First-principles data

HSE06+SOC gives electrons in the conduction band of CsPO2F2 [Pnma] a thermoelectric power at 600 K and a carrier density of 1e+18 cm⁻³ of -496 μV/K, a thermoelectric power at 600 K and a carrier density of 1e+19 cm⁻³ of -300 μV/K and a thermoelectric power at 600 K and a carrier density of 1e+20 cm⁻³ of -126 μV/K.
r²SCAN+rVV10 shifted to the HSE06 gap gives C9H13NOS2 [P21/m] a long-wavelength limit of the optical refractive index n∞ of 1.79, an ion-clamped dielectric constant of 3.22, a RI at 589 nm of 1.84, a static electronic birefringence of 0.314, a birefringence Δn at 589 nm of 0.373 and an Abbe number of 20.
r²SCAN+rVV10 gives hexagonal carbon (0001) grown on iridium trifluoride (0001) (remark: this method failed a lab check: work of separation) a work of separation of 0.503 J m-2.
r²SCAN+rVV10 gives cubic cadmium sulfide (100) grown on zinc gallate (100), lattice match 2 a work of separation of 2.01 J m-2, a shortest interatomic distance across the interface of 2.26 Å and an interfacial dipole of 0.325 eV.
r²SCAN gives Mg5IrAg4 [P4/mmm] a PDOS(EF) of iridium 5d orbitals per eV per atom of Ir of 0.31 and a PDOS(EF) of silver 4d orbitals per eV per atom of Ag of 0.030.
r²SCAN+U predicts that NiRhO2 [R-3m] has a bulk elastic modulus of 174 GPa.
r²SCAN gives La2Rh2In [P4/mbm] a superconducting pairing gap of 0.80 meV, a superconducting gap spread of 32 %, a London magnetic penetration depth of 99 nm, a coherence length of 46 nm, an electronic heat capacity coefficient renormalised by electron-phonon coupling of 13 mJ/(K² mol of formula units) and a density of states at the Fermi level for both spins of 0.58 per eV per atom.
r²SCAN+rVV10 predicts that PaP2O6F2 [P-3m1] has a net magnetization of 0.09 μB/atom.